Calculated properties

## orthorhombic Ti₂AlGe₃ (Amm2, No. 38)
r²SCAN+rVV10 results
formation energy: -0.50 eV per atom